| Compound | Symmetry | Method | Unscreened plasma frequency [eV] | r.m.s. Fermi speed [×10⁵ m/s] | ρλ [×10⁻¹⁶ Ω m²] | Lowest plasma frequency ωp [eV] | Highest plasma frequency ωp in any direction [eV] | ρλ along the most favorable axis [×10⁻¹⁶ Ω m²] |
|---|---|---|---|---|---|---|---|---|
| Y6Ir2In | Immm, No. 71 | r2SCAN meta-GGA | 1.62 | 1.94 | 40.1 | 1.51 | 1.78 | 32.8 |
| Fe6ZnGe | P-6m2 | r2SCAN meta-GGA | 4.32 | 4.20 | 13.4 | 3.80 | 5.22 | 10.1 |